Simulation summary

V₅Ir₂Pt₄ [No. 55] / r2SCAN / formation energy relative to the convex hull 54 meV/atom / cohesive energy of the solid 6.08 eV/atom / electronic density of states at the Fermi level N(E_F) 0.65 per eV per atom / Sommerfeld parameter γ from the bare DOS at E_F 16.8 mJ/(mol K²) / ρ_calc 14.93 g/cm3 / energy of formation including the spin-orbit interaction -0.589 eV/atom
La₄GeSi₃ [No. 25] / r2SCAN / formation energy relative to the convex hull 15 meV/atom / cohesive energy of the solid 5.04 eV/atom / electronic density of states at the Fermi level N(E_F) 0.48 per eV per atom / Sommerfeld parameter γ from the bare DOS at E_F 9.04 mJ/(mol K²) / ρ_calc 5.65 g/cm3
CF-type monocalcium aluminate (CaAl2O4) / r²SCAN, quasi-harmonic to first order, at constant pressure, with the electrons' part, if any / r2SCAN isobaric heat capacity at 300 K 123.2 J/(mol K) [experiment: CaAl2O4 (P21/c): heat capacity 120.5 J/(mol K) (300 K)]
FePtCu₂ [No. 139] / r2SCAN / formation energy relative to the convex hull 54 meV/atom / cohesive energy of the solid 4.66 eV/atom / electronic density of states at the Fermi level N(E_F) 0.34 per eV per atom / Sommerfeld parameter γ from the bare DOS at E_F 3.24 mJ/(mol K²) / ρ_calc 12.26 g/cm3 / energy of formation including the spin-orbit interaction -0.115 eV/atom
Zr₉Co₇In₁₄ [No. 225] / r2SCAN / phonon entropy S_ph(50 K) 129 J/(mol K) / phonon entropy S_ph(100 K) 408 J/(mol K) / phonon entropy S_ph(200 K) 837 J/(mol K) / phonon entropy S_ph(298 K) 1116 J/(mol K) / phonon entropy S_ph(600 K) 1626 J/(mol K) / phonon entropy S_ph(1000 K) 2007 J/(mol K)
Ca₂LaZn₉ [No. 166] / r2SCAN / formation energy relative to the convex hull 18 meV/atom / cohesive energy of the solid 2.09 eV/atom / electronic density of states at the Fermi level N(E_F) 0.42 per eV per atom / Sommerfeld parameter γ from the bare DOS at E_F 11.9 mJ/(mol K²) / ρ_calc 5.99 g/cm3
cuprous chromite (CuCrO₂) [No. 194] / r²SCAN+U / phonon entropy S_ph(50 K) 5.6 J/(mol K) / phonon entropy S_ph(100 K) 19.6 J/(mol K) / phonon entropy S_ph(200 K) 48.8 J/(mol K) / phonon entropy S_ph(298 K) 75.2 J/(mol K) / phonon entropy S_ph(600 K) 134.0 J/(mol K) / phonon entropy S_ph(1000 K) 182.4 J/(mol K)
V₃MoRh₂ [No. 65] / r2SCAN / formation energy relative to the convex hull 81 meV/atom / cohesive energy of the solid 5.36 eV/atom / electronic density of states at the Fermi level N(E_F) 1.14 per eV per atom / Sommerfeld parameter γ from the bare DOS at E_F 16.08 mJ/(mol K²) / ρ_calc 9.02 g/cm3
LiMgPtO₄ [No. 74] / r2SCAN / formation energy relative to the convex hull 65 meV/atom / cohesive energy of the solid 4.49 eV/atom / electronic density of states at the Fermi level N(E_F) 0.46 per eV per atom / Sommerfeld parameter γ from the bare DOS at E_F 7.70 mJ/(mol K²) / ρ_calc 6.28 g/cm3 / energy of formation including the spin-orbit interaction -1.607 eV/atom
MoAg₃ [No. 47] / PBEsol+DMFT / Sommerfeld coefficient 9.196 mJ/(mol K²)
Ba8AgN2 [C2/m] / r²SCAN+rVV10 / formation energy relative to the convex hull 56 meV/atom / cohesive energy of the solid 3.12 eV/atom / electronic density of states at the Fermi level N(E_F) 0.62 per eV per atom / Sommerfeld parameter γ from the bare DOS at E_F 16.2 mJ/(mol K²) / ρ_calc 3.56 g/cm3
IrRu [No. 59] / PBEsol+DMFT / Sommerfeld coefficient 4.426 mJ/(mol K²)
PdNi₂Ga [No. 123] / PBEsol+DMFT / Sommerfeld coefficient 25.824 mJ/(mol K²)
La₅InGe₂ [No. 140] / r2SCAN / formation energy relative to the convex hull 21 meV/atom / cohesive energy of the solid 4.46 eV/atom / electronic density of states at the Fermi level N(E_F) 0.82 per eV per atom / Sommerfeld parameter γ from the bare DOS at E_F 15.52 mJ/(mol K²) / ρ_calc 6.22 g/cm3
Nb₂IrAu [No. 123] / r2SCAN / formation energy relative to the convex hull 8 meV/atom / cohesive energy of the solid 6.25 eV/atom / electronic density of states at the Fermi level N(E_F) 0.67 per eV per atom / Sommerfeld parameter γ from the bare DOS at E_F 6.32 mJ/(mol K²) / ρ_calc 14.38 g/cm3 / energy of formation including the spin-orbit interaction -0.417 eV/atom
Sc₃Zn₇Ga₄ [No. 12] / r2SCAN / formation energy relative to the convex hull 7 meV/atom / cohesive energy of the solid 2.82 eV/atom / electronic density of states at the Fermi level N(E_F) 0.30 per eV per atom / Sommerfeld parameter γ from the bare DOS at E_F 9.8 mJ/(mol K²) / ρ_calc 6.36 g/cm3
Sr₂PdCuIn₄ [No. 38] / r2SCAN / formation energy relative to the convex hull 37 meV/atom / cohesive energy of the solid 3.19 eV/atom / electronic density of states at the Fermi level N(E_F) 0.39 per eV per atom / Sommerfeld parameter γ from the bare DOS at E_F 7.36 mJ/(mol K²) / ρ_calc 6.76 g/cm3
Er(OH)3 [P63/m] / r2SCAN / phonon entropy S_ph(50 K) 7.0 J/(mol K) / phonon entropy S_ph(100 K) 24.5 J/(mol K) / phonon entropy S_ph(200 K) 66.5 J/(mol K) / phonon entropy S_ph(298 K) 104.3 J/(mol K) / phonon entropy S_ph(600 K) 191.1 J/(mol K) / phonon entropy S_ph(1000 K) 263.2 J/(mol K) [experiment: standard entropy 128.6 J/(mol K) (hexagonal, 298 K)]
Ni₇Pt₅ [No. 12] / r2SCAN / formation energy relative to the convex hull 47 meV/atom / cohesive energy of the solid 5.15 eV/atom / electronic density of states at the Fermi level N(E_F) 0.83 per eV per atom / Sommerfeld parameter γ from the bare DOS at E_F 23.5 mJ/(mol K²) / ρ_calc 14.91 g/cm3 / energy of formation including the spin-orbit interaction -0.066 eV/atom
MnGaGe [No. 129] / r2SCAN / phonon entropy S_ph(50 K) 10.2 J/(mol K) / phonon entropy S_ph(100 K) 36.0 J/(mol K) / phonon entropy S_ph(200 K) 77.4 J/(mol K) / phonon entropy S_ph(298 K) 105.0 J/(mol K) / phonon entropy S_ph(600 K) 155.7 J/(mol K) / phonon entropy S_ph(1000 K) 193.8 J/(mol K)
Sr₂Ni₂As₂N [No. 12] / PBEsol+DMFT / Sommerfeld coefficient 11.151 mJ/(mol K²)
HfNb3Co8Ru4 [Pm-3m] / PBEsol+DMFT / Sommerfeld coefficient 223.8 mJ/(mol K²)
gaspéite (nickel carbonate) (NiCO3) / r²SCAN+U / heat capacity at constant volume (50 K) 6.0 J/(mol K) / heat capacity at constant volume (100 K) 27.0 J/(mol K) / heat capacity at constant volume (200 K) 58.0 J/(mol K) / heat capacity at constant volume (298 K) 75.0 J/(mol K) / heat capacity at constant volume (600 K) 102.0 J/(mol K) / heat capacity at constant volume (1000 K) 114.5 J/(mol K) [experiment: heat capacity 21.454 cal/(mol K) (298 K)]
hexagonal perovskite Ba₃MgIr₂O₉ / r2SCAN / formation energy relative to the convex hull 6 meV/atom / cohesive energy of the solid 5.32 eV/atom / electronic density of states at the Fermi level N(E_F) 0.18 per eV per atom / Sommerfeld parameter γ from the bare DOS at E_F 6.5 mJ/(mol K²) / ρ_calc 7.86 g/cm3 / energy of formation including the spin-orbit interaction -2.155 eV/atom
Ba₃AuIn₃ [No. 12] / r2SCAN / formation energy relative to the convex hull 74 meV/atom / cohesive energy of the solid 2.99 eV/atom / electronic density of states at the Fermi level N(E_F) 0.65 per eV per atom / Sommerfeld parameter γ from the bare DOS at E_F 10.71 mJ/(mol K²) / ρ_calc 6.28 g/cm3 / energy of formation including the spin-orbit interaction -0.604 eV/atom
BaHCl [P4/nmm] / r2SCAN / phonon entropy S_ph(50 K) 12.6 J/(mol K) / phonon entropy S_ph(100 K) 35.4 J/(mol K) / phonon entropy S_ph(200 K) 66.6 J/(mol K) / phonon entropy S_ph(298 K) 87.9 J/(mol K) / phonon entropy S_ph(600 K) 132.0 J/(mol K) / phonon entropy S_ph(1000 K) 168.0 J/(mol K)
La₄Ti₂Zn₂BiAs₃O₄ [No. 42] / PBEsol+DMFT / Sommerfeld coefficient 25.73 mJ/(mol K²)
Ti₃NiC [No. 63] / r2SCAN / formation energy relative to the convex hull 18 meV/atom / cohesive energy of the solid 5.87 eV/atom / electronic density of states at the Fermi level N(E_F) 0.66 per eV per atom / Sommerfeld parameter γ from the bare DOS at E_F 7.85 mJ/(mol K²) / ρ_calc 5.41 g/cm3
Cu₃OF₅ [No. 1] / r2SCAN / formation energy relative to the convex hull 74 meV/atom / cohesive energy of the solid 3.64 eV/atom / electronic density of states at the Fermi level N(E_F) 0.10 per eV per atom / Sommerfeld parameter γ from the bare DOS at E_F 2.07 mJ/(mol K²) / ρ_calc 5.08 g/cm3
YAlTe₂ [No. 6] / r²SCAN+rVV10 / heat capacity at constant volume (50 K) 38.8 J/(mol K) / heat capacity at constant volume (100 K) 71.6 J/(mol K) / heat capacity at constant volume (200 K) 90.4 J/(mol K) / heat capacity at constant volume (298 K) 95.2 J/(mol K) / heat capacity at constant volume (600 K) 98.8 J/(mol K) / heat capacity at constant volume (1000 K) 99.2 J/(mol K)
VSn₂S₆ [No. 148], sheet, 1 monolayer / PBEsol+DMFT / Sommerfeld coefficient 12.807 mJ/(mol K²)
Nb₂VAu₂ [No. 139] / PBEsol+DMFT / Sommerfeld coefficient 11.445 mJ/(mol K²)